DFT results

Within PBE0, the B<sub>Be</sub>-v<sub>Be</sub> associate in wurtzite BeO in P6<sub>3</sub>mc is found to have a pair binding energy (energy released on pairing) for B<sub>Be</sub> (q = +1) + v<sub>Be</sub> (q = +1) → (B<sub>Be</sub>-v<sub>Be</sub>) (q = +2) of -0.27 eV, a pair binding energy (energy released on pairing) for B<sub>Be</sub> (q = +1) + v<sub>Be</sub> (q = 0) → (B<sub>Be</sub>-v<sub>Be</sub>) (q = +1) of 0.54 eV, a pair binding energy (energy released on pairing) for B<sub>Be</sub> (q = +1) + v<sub>Be</sub> (q = -1) → (B<sub>Be</sub>-v<sub>Be</sub>) (q = 0) of 1.12 eV, a pair binding energy (energy released on pairing) for B<sub>Be</sub> (q = +1) + v<sub>Be</sub> (q = -2) → (B<sub>Be</sub>-v<sub>Be</sub>) (q = -1) of 1.64 eV and a pair binding energy (energy released on pairing) for B<sub>Be</sub> (q = -1) + v<sub>Be</sub> (q = -2) → (B<sub>Be</sub>-v<sub>Be</sub>) (q = -3) of -0.20 eV.

Within r2SCAN meta-GGA, a random alloy of Sc0.75Dy0.25AlO3 in Pnma is found to have an energy of mixing of 13.2 meV per atom, a symmetric Margules parameter W of 0.352 eV per shared site, a theoretical density of 5.21 g/cm3 and an excess volume relative to Vegard's law of 0.3 %.

amorphous As<sub>27</sub>Sb<sub>23</sub>Si<sub>18</sub>Te<sub>32</sub> was studied in r2SCAN with HSE06's shift (remark: a learned potential made the glass), where its n (λ = 1550 nm) equals 4.256.

TaZrVN<sub>3</sub> in P3 (in the unit cell of TaNbVN<sub>3</sub>) was studied in SCAN+rVV10, where its calculated VBM–CBM gap equals 0.00 eV.

Y2CuAl3 in R-3m (partner: Al(111), face: (1 0 1)) was studied in r2SCAN meta-GGA, where its adhesion work on the Al(111) surface (r2SCAN meta-GGA) equals 2.16 J/m².

Al6As5Sb in P3m1 (-3% biaxial strain in the (0001) plane) was studied in r2SCAN meta-GGA, where its (0001) out-of-plane strain equals 1.520 %.

Ge<sub>2</sub>S<sub>5</sub> in P-1 was studied in r2SCAN+rVV10, where its elastic stiffness constant C<sub>24</sub> equals 2.7 GPa, its elastic stiffness constant C<sub>25</sub> equals 2.4 GPa, its elastic stiffness constant C<sub>26</sub> equals 2.2 GPa, its elastic stiffness constant C<sub>34</sub> equals -1.1 GPa, its elastic stiffness constant C<sub>35</sub> equals 1.5 GPa and its elastic stiffness constant C<sub>36</sub> equals -1.2 GPa.

Within HSE06 hybrid DFT, the (001) surface of K<sub>2</sub>CuNbS<sub>4</sub> in Fddd (outermost layer K, subsurface 2 S, from the bulk band edges) is found to have an E<sub>vac</sub> − E<sub>VBM</sub> of 5.35 eV.